Computed values

Compound & Symmetry & Case & Theory & Result \\
\hline
NbRh & Pmma & (101) surface, ending in Rh over Nb & DFT-r2SCAN & isotropic part of the surface stress tensor (positive for tension) 2.5 N/m \\
LaSb$_{2}$Se$_{2}$Y$_{3}$ & Pm & -1.5% (100) biaxial strain, out-of-plane dimension fixed & DFT-r2SCAN & lowest zone-center optical phonon frequency (negative if imaginary) 67.50 cm^-1 \\